Computed values

Within r²SCAN+rVV10, costibite cobalt antimony sulfide (space group Pmn2_1) is found to have a cell volume V (Z = 2) of 101.0 Å³.
Within r²SCAN+U, monoclinic LaYCoAlO6 (space group Pc) is found to have a unit-cell volume (Z = 2) of 212.4 Å³.
Within LDA+U, orthorhombic FeNiF4 (space group Cmmm) (remark: doubtful: the cell isn't fully relaxed) is found to have a unit cell volume of 129.4 Å³ and a number of atoms in the cell of 12.
Within PBEsol, tetragonal AgCuHgHfS4 (space group I-4) is found to have a volume of the unit cell of 354.5 Å³ and a number of formula units Z of 2.
RhZn (space group Pm-3m) was studied in r2SCAN, where its unit cell volume equals 26.66 Å³ and its number of formula units Z equals 1.
CdZnTe2 (space group P3m1) was studied in LDA, where its cell volume equals 121.4 Å³ and its number of formula units Z equals 1.
Within vdW-DF3-opt2, chalcopyrite cadmium germanium arsenide is found to have a unit cell volume (Z = 4) of 409.6 Å³.
Within PBE, KMnCrCl6 (space group Pc) is found to have a cell volume V (18 atoms) of 446.4 Å³.
Within SevenNet-0 (machine-learned potential), tetragonal Ba2WCuO6 (space group I4/mmm) is found to have a unit cell volume (20 atoms) of 282.7 Å³ and a volume per atom of 14.14 Å³.
Within r2SCAN, monoclinic Pb6Bi3IBr2 (space group C2/m) is found to have a unit cell volume (24 atoms) of 862.1 Å³ and a volume per atom of 35.92 Å³.
Within PBEsol, MnTiVO4 (space group Cm) is found to have a volume of the conventional unit cell of 142.8 Å³ and a number of atoms in the cell of 14.
rhombohedral Hf2CS (space group R3m) was studied in PET-OMat-S (machine-learned potential), where its unit cell volume (hexagonal axes) equals 178.9 Å³ and its number of atoms in the cell equals 12.
orthorhombic HfGe4O10 (space group Pbcn) was studied in r2SCAN, where its volume of the unit cell (Z = 4) equals 576.0 Å³.
rhombohedral Mg2LaTaO6 (space group R3) was studied in HSE06, where its unit cell volume (hexagonal axes, 30 atoms) equals 360.3 Å³ and its volume per atom equals 12.01 Å³.
Within r²SCAN+rVV10, monoclinic ordered Hg0.375Zn0.625SnP2 (space group C2) is found to have a cell volume (64 atoms) of 1494 Å³.
Within MS-PBEl, chalcopyrite lithium gallium selenide is found to have a volume of the unit cell of 384.9 Å³ and a number of atoms in the cell of 16.